- Fe4Pt5Ag [P4/mmm]: r2SCAN with spin–orbit coupling magnetocrystalline anisotropy K 6.51 MJ/m³, anisotropy energy E<sub>ani</sub> 1.5 meV per magnetic atom, anisotropy field 14 T, magnetic hardness parameter √(K/(μ₀M_s²)) 2.43, theoretical (BH)_max 275 kJ/m³, spin magnetization μ₀M 1.18 T
- NiMnSe4 [P2/m]: r2SCAN with spin–orbit coupling magnetocrystalline anisotropy K 0.11 MJ/m³
- HfMnNiAl5 [I4mm]: r2SCAN with spin–orbit coupling magnetocrystalline anisotropy K -0.53 MJ/m³, anisotropy energy E<sub>ani</sub> -0.39 meV per magnetic atom, spin magnetization μ₀M 0.32 T
- Mn<sub>2</sub>TeSe<sub>3</sub> [Pm]: r2SCAN with spin–orbit coupling magnetocrystalline anisotropy K 3.16 MJ/m³, anisotropy energy E<sub>ani</sub> 1.3 meV per magnetic atom, anisotropy field 15 T, magnetic hardness parameter √(K/(μ₀M_s²)) 3.72, theoretical (BH)_max 57 kJ/m³, spin magnetization μ₀M 0.54 T
- YFe2B2 [I4/mmm]: r2SCAN with spin–orbit coupling magnetocrystalline anisotropy K 1.88 MJ/m³, anisotropy energy E<sub>ani</sub> 0.35 meV per magnetic atom, anisotropy field 8.2 T, magnetic hardness parameter √(K/(μ₀M_s²)) 2.66, theoretical (BH)_max 66 kJ/m³, spin magnetization μ₀M 0.58 T
- CaMnGe [P4/nmm]: r2SCAN with spin–orbit coupling magnetocrystalline anisotropy K 0.41 MJ/m³, anisotropy energy E<sub>ani</sub> 0.16 meV per magnetic atom
- Ti<sub>3</sub>CrRu<sub>4</sub> [P4/mmm]: r2SCAN with spin–orbit coupling magnetocrystalline anisotropy K 0.43 MJ/m³, anisotropy energy E<sub>ani</sub> 0.30 meV per magnetic atom
- ScZrCo<sub>2</sub> [P4/mmm]: r2SCAN with spin–orbit coupling magnetocrystalline anisotropy K 0.089 MJ/m³, anisotropy field 1.0 T, magnetic hardness parameter √(K/(μ₀M_s²)) 1.55, theoretical (BH)_max 9 kJ/m³, spin magnetization μ₀M 0.22 T